[r2SCAN+rVV10] cubic cesium lead fluoride (space group Pm-3m, no. 221): unit cell volume = 110.7 Å³, number of atoms in the cell = 5
[r2SCAN] SbGaN2 (space group R-3m, no. 166): unit cell volume (hexagonal axes, Z = 3) = 148.3 Å³
[r2SCAN+rVV10] C10H10N2O3 (space group P-1, no. 2): unit cell volume = 420.5 Å³, number of atoms in the cell = 50
[r2SCAN+rVV10] C12H28Br12Cu6N4Pb (space group R-3, no. 148): unit cell volume (hexagonal axes) = 2440 Å³, number of formula units Z = 3, volume per atom = 12.91 Å³